1. RbH<sub>3</sub>Cl<sub>4</sub> (space group No. 167): HSE06 theoretical smallest direct band-gap energy E<sub>g</sub>,dir 7.07 eV, theoretical fundamental gap including spin–orbit effects 6.99 eV
2. LaCuTeS (space group P21/c): HSE06 theoretical smallest direct band-gap energy E<sub>g</sub>,dir 1.04 eV, theoretical fundamental gap including spin–orbit effects 0.84 eV
3. Ca2ZnPN (space group P21/m): GW (G0W0 from r2SCAN) theoretical smallest direct band-gap energy E<sub>g</sub>,dir 2.36 eV, quasiparticle weight at the valence band maximum 0.76, Z(CBM) 0.79, theoretical fundamental gap including spin–orbit effects 1.99 eV, theoretical E<sub>g</sub>^dir (with SOC) 2.36 eV
4. Ba<sub>3</sub>Pt<sub>2</sub>O<sub>7</sub> (space group No. 9): HSE06 theoretical smallest direct band-gap energy E<sub>g</sub>,dir 0.67 eV